With r²SCAN, we obtain for Ca2MgAg2 in P4/mbm a calcium electric field gradient (Vzz) of 1.17 ×10²¹ V/m², a ηQ(Ca) of 0.26, a magnitude of the Ca quadrupole coupling constant of 1.15 MHz, a max. NQR freq. (Ca) of 0.246 MHz, a magnesium electric field gradient (Vzz) of 0.98 ×10²¹ V/m² and a ηQ(Mg) of 0.00. With HSE06, we obtain for NiIn2 in P4/mmm a calculated bandgap energy of 0.00 eV.